Computed values

We ran r2SCAN+U on the lithium uranium oxide Li₃UO₄ (I4/mmm, no. 139) and found that its rms displacement of Li along c at 298 K is 0.135 Å, its root mean square atomic displacement (Li, ⊥ c, 298 K) is 0.148 Å, its rms displacement of U along c at 298 K is 0.073 Å, its root mean square atomic displacement (U, ⊥ c, 298 K) is 0.055 Å, its rms displacement of O along c at 298 K is 0.086 Å and its root mean square atomic displacement (O, ⊥ c, 298 K) is 0.100 Å. When intermetallic Ti₅TaPt₂ (P4̄m2, no. 115) is calculated with r²SCAN, the elastic shear modulus is 79.1 GPa, the modulus of elasticity is 205 GPa, the lateral contraction ratio ν is 0.30, the density is 10.4 g/cm³, the bulk modulus (K) is 169 GPa and the universal anisotropy index (5G_V/GR + KV/KR − 6) is 0.09. We ran HSE06 on Na2Ni(C3H2O3N3)4·6H2O (P-1) and found that its calculated band gap is 4.80 eV. We ran r2SCAN+rVV10 on a (100)-oriented surface of intermetallic Ba₂LaRh (P4/nmm, no. 129) (6.1 Å thick film) and found that its workfunction is 2.51 eV. When N on O's site next to N on O's site in InGaZnO4 (P2/m) (an ordered alloy) is calculated with HSE06 (remark: N_O–N_O(+3) may not be converged; the host may rearrange around N_O(+3); N_O(+3) may not be converged), the pair binding energy for N_O⁰ + N_O³⁺ -> (N_O-N_O)³⁺ (energy cost of separating the pair) is 3.36 eV. When CaAgAsO₄ (Cmcm, no. 63) is calculated with r²SCAN, the square root of the a-axis mean-square displacement of As at 298 K is 0.075 Å, the rms displacement u_rms of As along [010] at T = 298 K is 0.073 Å, the rms displacement of As along c at 298 K is 0.086 Å, the square root of the a-axis mean-square displacement of O at 298 K is 0.114 Å, the rms displacement u_rms of O along [010] at T = 298 K is 0.105 Å and the rms displacement of O along c at 298 K is 0.109 Å. We ran r²SCAN on K₂ScSi₄O₁₀F (I4/m, no. 87) and found that its centre of the most intense infrared absorption band is 1037 cm^-1, its maximum IR mode intensity is 5458 km/mol, its combined IR intensity of all vibrational modes is 13412 km/mol and its highest polar LO phonon frequency is 1168 cm^-1. We ran r2SCAN+rVV10 shifted to the HSE06 gap on K4Pu3SbS8 (R-3m) and found that its calculated onset–gap separation (E_onset − E_gap) is 0.14 eV, its direct-transition absorption onset at α = 10 × 10⁴ cm⁻¹ is 3.20 eV, its direct contribution to the absorption coefficient at 589 nm is 0.00 per μm and its photovoltaic efficiency limit of a 0.5 μm film from direct optical transitions is 10.5 %. We ran r2SCAN+rVV10 on Ba₆SbPo₂I₃ (C2/m, no. 12) and found that its product of resistivity and electron mean free path along the least favourable axis is 37.6 ×10⁻¹⁶ Ω m². We ran optB86b-vdW on BaSr2Mg3O6 (C2) (+4.5% shear strain between [100] and [010]) and found that its calculated band gap is 3.15 eV. We ran r2SCAN+rVV10 on sulphur (P3₂21, no. 154) and found that its ⟨q_Bader⟩(S) is 0.00 e. When the neptunium gold silicide NpAu₂Si₂ (I4/mmm, no. 139) is calculated with r²SCAN, the Si–Si nearest-neighbor distance is 2.31 Å, the distance between the nearest gold and silicon atoms is 2.56 Å and the distance between the nearest neptunium and silicon atoms is 3.24 Å.